According to GGA-PBEsol, InZnF6 (#148) has an elastic modulus C33 of 60.75 GPa, an elastic modulus C44 of 33.31 GPa, a Hill-averaged Poisson ratio of 0.083, a longitudinal wave speed cL in a polycrystal of 3.132 km/s, an isotropic aggregate VS of 2.112 km/s and an elastic Debye temperature θD of 286.0 K.

At the HSE06+D3 level, Al2TeSe (#156) shows an elastic modulus C33 of 18.01 GPa, an elastic modulus C44 of 4.60 GPa and a Hill-averaged Poisson ratio of 0.239.

At the HSE level, Al2CuRu3 (#156) shows an elastic modulus C33 of 396.7 GPa, an elastic modulus C44 of 58.23 GPa, a Hill-averaged Poisson ratio of 0.328, a longitudinal wave speed cL in a polycrystal of 6.026 km/s, an isotropic aggregate VS of 3.048 km/s and an elastic Debye temperature θD of 427.8 K.

At the revPBE level, MnSiO3 clinopyroxene shows an elastic modulus C33 of 126 GPa, an elastic modulus C44 of 31.9 GPa and an elastic modulus C66 of 15.7 GPa.

At the r²SCAN level, Ir8W (#139) shows an elastic modulus C33 of 609.8 GPa, an elastic modulus C44 of 276.1 GPa, a Hill-averaged Poisson ratio of 0.242, a longitudinal wave speed cL in a polycrystal of 5.535 km/s, an isotropic aggregate VS of 3.229 km/s and an elastic Debye temperature θD of 438.9 K.

At the RPBE level, trippkeite (CuAs2O4) (remark: it relaxed far from the starting structure) shows an elastic modulus C33 of 93.0 GPa, an elastic modulus C44 of 0.7 GPa and an elastic modulus C66 of 1.7 GPa.

According to r²SCAN0, CaTiSiO5 (C2/c) has an elastic modulus C33 of 277 GPa, an elastic modulus C44 of 57.8 GPa and an elastic modulus C66 of 78.4 GPa.

At the PBE+D3 level, FeOCl (Pmmn) (remark: D3 may have made this false) shows an elastic modulus C33 of 25.7 GPa, an elastic modulus C44 of 9.4 GPa and an elastic modulus C66 of 45.7 GPa.

At the GGA-PBEsol level, ZrTiAg2Si4 (P4mm) shows an elastic modulus C33 of 187.2 GPa, an elastic modulus C44 of 82.24 GPa, a Hill-averaged Poisson ratio of 0.264, a longitudinal wave speed cL in a polycrystal of 6.156 km/s, an isotropic aggregate VS of 3.486 km/s and an elastic Debye temperature θD of 460.6 K.

According to vdW-DF-cx, Cr3Si-type Mo3Si has an elastic modulus C33 of 499 GPa, an elastic modulus C44 of 116 GPa and an elastic modulus C66 of 116 GPa. In the lab, it shows a C44 of 130 GPa (single crystal, nanoindentation).

At the GGA-PBEsol level, V3Nb5C3N5 (#156) shows an elastic modulus C33 of 822.9 GPa, an elastic modulus C44 of 165.8 GPa and a Hill-averaged Poisson ratio of 0.242.

At the SCAN level, TlCl (#221) shows an elastic modulus C33 of 46.2 GPa, an elastic modulus C44 of 9.8 GPa and an elastic modulus C66 of 9.8 GPa. Experimentally, TlCl (Pm-3m) has a C44 of 7.84 GPa (cubic, single crystal, 298 K).

According to GGA-PBEsol, AgNiBa2As2 (#187) has an elastic modulus C33 of 86.20 GPa, an elastic modulus C44 of 29.78 GPa, a basal-plane Drude plasma energy ħω_p of 3.691 eV, a ⟨ρλ⟩ (orientational average) of 28.01 10⁻¹⁶ Ω m², a basal-plane ρλ of 18.93 10⁻¹⁶ Ω m² and a Hill-averaged Poisson ratio of 0.287.

According to GGA-PBEsol, NbHf2CN2 (#139) has an elastic modulus C33 of 564.6 GPa, an elastic modulus C44 of 133.7 GPa, a direction-averaged ωp of 6.870 eV, a basal-plane Drude plasma energy ħω_p of 8.063 eV, a bare c-axis plasma frequency ωp,c of 3.400 eV and a ⟨ρλ⟩ (orientational average) of 9.118 10⁻¹⁶ Ω m².

At the LDA level, TiCsO6Br (#149) shows an elastic modulus C33 of 71.18 GPa, an elastic modulus C44 of 18.17 GPa, a Hill-averaged Poisson ratio of 0.329, a longitudinal wave speed cL in a polycrystal of 4.825 km/s, an isotropic aggregate VS of 2.435 km/s and an elastic Debye temperature θD of 323.4 K.

At the r²SCAN level, CdSbAs (P3m1) shows an elastic modulus C33 of 71.79 GPa, an elastic modulus C44 of 25.54 GPa, a Hill-averaged Poisson ratio of 0.295, a longitudinal wave speed cL in a polycrystal of 3.385 km/s, an isotropic aggregate VS of 1.824 km/s and an elastic Debye temperature θD of 207.4 K.

According to vdW-DF3-opt2, Bi2PbS4 (#62) has an elastic modulus C33 of 87.3 GPa, an elastic modulus C44 of 37.4 GPa and an elastic modulus C66 of 25.7 GPa.

According to revPBE+D3, gamma-CuI (F-43m) has an elastic modulus C33 of 58.2 GPa, an elastic modulus C44 of 20.2 GPa and an elastic modulus C66 of 20.2 GPa. As measured, CuI (F-43m) has a C44 of 18.2 GPa (sphalerite).

At the GGA-PBEsol level, chalcopyrite GaCuSe2 (pressurized to 1 GPa) shows an elastic modulus C33 of 100.2 GPa, an elastic modulus C44 of 42.16 GPa, a Hill-averaged Poisson ratio of 0.321, a longitudinal wave speed cL in a polycrystal of 4.521 km/s, an isotropic aggregate VS of 2.322 km/s and an elastic Debye temperature θD of 279.6 K. Measurements on GaCuSe2 (I-42d) at ambient pressure find a Debye temperature of 262 K (extrapolated to 0 K).

According to GGA-PBEsol, SrCd2Sb2 (P-3m1) (on the lattice of SrCd2As2) has an elastic modulus C33 of 109.2 GPa, an elastic modulus C44 of 12.37 GPa, a Hill-averaged Poisson ratio of 0.393, a longitudinal wave speed cL in a polycrystal of 3.919 km/s, an isotropic aggregate VS of 1.646 km/s and an elastic Debye temperature θD of 189.3 K.

At the BEEF-vdW level, NdPO4 (#14) shows an elastic modulus C33 of 162 GPa, an elastic modulus C44 of 51.7 GPa and an elastic modulus C66 of 50.0 GPa.